## TiNi2Cu (space group #119)
GGA-PBEsol results
phonon-limited resistivity at 300 K: 10 μΩ cm

## FePt9Sn2 (space group P4/mmm)
r²SCAN results
bulk modulus: 229 GPa

## RbTaTe3 (space group #194)
r2SCAN+rVV10 results
absorption of a small sphere in water (400 to 700 nm): 20 μm²/μm³
absorption of a small sphere in water (700 to 1350 nm): 7.6 μm²/μm³

## ordered Sr0.8Ca0.2Te (space group #139)
AM05 results
calculated band gap: 1.7 eV

## Cs6PbBr8 (space group #148)
r2SCAN+rVV10 shifted to the HSE06 gap results
refractive index at long wavelengths: 1.75
electronic permittivity: 3.07
refractive index at 589 nm: 1.79
birefringence at long wavelengths: 0.005
birefringence at 589 nm: 0.005
Abbe number: 25

## (100)-oriented HfMoO4 surface (space group #65)
r²SCAN results
work function: 5.2 eV

## Sr2AlNbO6 (space group #225), uniaxial strain ∥ [110]: -0.8%
HSE results
calculated smallest direct gap: 4.478 eV

## NiIr5S8 (space group #216)
r²SCAN results
interband ε2 (3 eV): 17
interband ε2 (5 eV): 7.0

## MgCd3Zn2S6 (space group P3m1), -3% biaxial strain in the (11-20) plane
revM06 results
calculated band gap: 4.0 eV

## AgZn2AlTe4 (space group I-42m)
r²SCAN results
net moment: 0.0 μB/atom

## NpO(SO4) (space group #15)
r2SCAN+U results
calculated band gap: 2.3 eV

## VRh (space group Pmma), on the lattice of CrRh
HSE results
calculated band gap: 0.0 eV

## La4Cu6MnS10 (space group P-1)
HSE results
calculated band gap: 2.5 eV

## Cu2Sb contact to 4H-SiC (000-1)
r2SCAN with HSE06 band edges results
remark: this method failed its lab check
electron barrier: 1.88 eV
hole barrier: 1.26 eV

## CaTeF6 (space group #225)
r²SCAN results
remark: has imaginary modes
static permittivity: 7

## Na14Mg2Te9 (space group #147), point defect Te_i
r2SCAN+rVV10 with HSE06 band edges results
remark: further charges may be stable
zero phonon line (hole capture at charge -1): 2.08 eV
relaxation energy (hole capture at charge -1): 0.89 eV
emission peak if radiative (hole capture at charge -1): 1.19 eV
emission width at 300 K (hole capture at charge -1): 0.51 eV

## Cu2CdGeTe3S (space group Cm)
Boltzmann equation in r2SCAN+rVV10 results
share of the lattice thermal conductivity that is tunnelling between modes at 300 K by the Boltzmann equation in r2SCAN: 1.74 %
ratio of the best direction's lattice thermal conductivity to the worst's at 300 K by the Boltzmann equation in r2SCAN: 1.27
lattice thermal conductivity in its worst direction at 300 K by the Boltzmann equation in r2SCAN: 3.40 W/(m K)
mean width of the phonons, as a share of their frequency, at 300 K by the Boltzmann equation in r2SCAN: 2.01 %
mean lattice thermal conductivity in r2SCAN with dispersion forces at 300 K: 3.9 W/(m K)

## Ti3VC2Si2 (space group Pm)
AM05 results
calculated band gap: 0.0 eV

## Zr6SiAs2 (space group #189)
r²SCAN results
colour CIELAB (L*): 82
colour CIELAB (a*): -3
colour CIELAB (b*): 23
colour CIELAB (C*): 24

## Ba2WO5 (space group #62), point defect Ru_W, substituted fraction x = 1/4
GGA-PBEsol results
net spin moment of the cell: 2 μB
largest spin moment on one atom: 0.962 μB

## monoclinic Ba2BiTaO6
GGA-PBEsol results
energy of formation: -2.6 eV/atom

## Ti3VC4 (space group #139)
r²SCAN results
states at the Fermi level: 0.29 per eV per atom

## Hf5Si3 contact to Si (110), with interfacial Te
r²SCAN results
interface energy: 1.05 J/m²

## HfTiSnS6 (space group #8)
HSE06+D3(BJ) results
remark: doubtful: it includes the strain energy of another functional's geometry
energy of mixing from HfSn2S6 and HfTi2S6 in the C2/m structure: 20.46 meV/atom

## h-MnInO3 (space group #185), absolute temperature 600 K
r2SCAN+U results
frequency below which heat is carried (50%): 61 cm-1
frequency below which heat is carried (90%): 223 cm-1

## Ba4B2ON4 (space group #64)
r²SCAN results
electron density of states mass: 2.7 m_e
effective density of conduction states at 300 K: 1.1e+20 per cm³
distance to the next conduction band: 0.09 eV
hole mass: 1.7 m_e
hole density of states mass: 5.3 m_e
effective density of valence states at 300 K: 3.1e+20 per cm³

## B2 TiCo (space group Pm-3m), +2% biaxial strain in the (110) plane
MEAM (force field) results
energy relative to the unstrained cell: 10.82 meV/atom
mean in-plane stress, positive in tension: 6.646 GPa

## Mg6Pd2Bi (space group Immm)
r²SCAN results
absorption of a small sphere in water (400 to 700 nm): 19 μm²/μm³
absorption of a small sphere in water (700 to 1350 nm): 3.4 μm²/μm³

## CdHg3STe3 (space group #160)
Stillinger-Weber (force field) results
remark: without LO-TO splitting
top optical phonon: 325 cm-1

## RbAuZrTe3 (space group #11)
r2SCAN+rVV10 results
distance to the next valence band: 0.31 eV

## Cd3ZnTe4 (space group P-43m), interstitial H, in the growth that favours it most
r2SCAN+rVV10 with HSE06 band edges results
formation energy with Fermi level in mid gap: 1.95 eV

## Mn3Co20B6 (space group #225)
r²SCAN results
rms displacement along one axis at 0 K (Mn): 0.042 Å
rms displacement along one axis at 0 K (Co): 0.039 Å
rms displacement along one axis at 0 K (B): 0.060 Å